Calculated properties

| Compound | Space group | Theory | Result |
|---|---|---|---|
| GaAlP2 | C2/m, monoclinic | r2SCAN-L | unit-cell volume 329.9 Å³; number of formula units Z 4; volume per atom 20.62 Å³ |
| Mn5As | Cmmm, orthorhombic | r²SCAN | unit-cell volume (Z = 2) 172.6 Å³ |
| Cr3Si-type V3As | - | PBE | unit-cell volume (8 atoms) 105.8 Å³ |
| Ga2BP3 | I-4m2, tetragonal | LDA | unit-cell volume (Z = 2) 202.9 Å³ |
| manganese(II) hexafluorotitanate (MnTiF6) | Fm-3m, cubic | PBEsol | unit-cell volume (32 atoms) 493.7 Å³; volume per atom 15.43 Å³ |
| ScOsBe2B2 | Cmmm, orthorhombic | r²SCAN | unit-cell volume 249.1 Å³; number of atoms in the cell 24 |
| ScTlS2 | P6_3/mmc, hexagonal | PET-OMat-S (machine-learned potential) | unit-cell volume 188.3 Å³; number of atoms in the cell 8; volume per atom 23.54 Å³ |
| Pd7B3 | P63mc | PBEsol | unit-cell volume 240.6 Å³; number of atoms in the cell 20 |
| Cu2In4SbAsTe4 | C222, orthorhombic | PET-MAD-S 1.6 (machine-learned potential) | unit-cell volume (24 atoms) 736.4 Å³; volume per atom 30.68 Å³ |
| In2SbP | P-4m2 | SCAN | unit-cell volume (4 atoms) 119.7 Å³; volume per atom 29.92 Å³ |
| Nb17O47 | P2/m, monoclinic | MACE-MPA-0 (machine-learned potential) | unit-cell volume 972.9 Å³; number of formula units Z 1; volume per atom 15.20 Å³ |
| TaAsSe | P4/nmm, tetragonal | MACE-MPA-0 (machine-learned potential) | unit-cell volume (Z = 2) 108.9 Å³ |
| HfTa3Nb2C6 | P3m1, trigonal | MACE-MPA-0 (machine-learned potential) | unit-cell volume (12 atoms) 137.3 Å³ |
| Ag5SbS4 | Cmc2_1, orthorhombic | r2SCAN+rVV10 | unit-cell volume 822.4 Å³; number of atoms in the cell 40 |
| monoclinic cupric fluoride | - | r²SCAN | unit-cell volume 69.24 Å³; number of atoms in the cell 6; volume per atom 11.54 Å³ |
| CdI2-type ferrous bromide | - | rev-vdW-DF2 | unit-cell volume 72.64 Å³; number of atoms in the cell 3 |
| KMnCrSe2 | Cccm, orthorhombic | r²SCAN | unit-cell volume 476.0 Å³; number of formula units Z 4 |
| Ni2CuGa4 | I4/mmm, tetragonal | SevenNet-l3i5 (machine-learned potential) | unit-cell volume (14 atoms) 196.7 Å³ |
| RbLiBe2Cl6 | R-3, rhombohedral | r2SCAN+rVV10 | unit-cell volume (hexagonal axes) 765.0 Å³; number of formula units Z 3; volume per atom 25.50 Å³ |
| zircon-type calcium chromate | - | r²SCAN | unit-cell volume (Z = 4) 330.9 Å³; volume per atom 13.79 Å³ |
| Rb2LiCaBr5 | Cmc2_1, orthorhombic | r2SCAN+rVV10 | unit-cell volume (Z = 4) 1161 Å³ |
| gallium(III) nitride (GaN) | - | GFN1-xTB (tight binding) | unit-cell volume 51.82 Å³; number of atoms in the cell 4 |
| Sr2Zn2Sb3 | C2/m, monoclinic | r2SCAN+rVV10 | unit-cell volume (28 atoms) 798.3 Å³ |
| hexagonal magnesium diboride | - | PET-OMATPES (a learned potential that was trained on r2SCAN), at its own relaxed structure and not DFT's | unit-cell volume (3 atoms) 28.62 Å³ |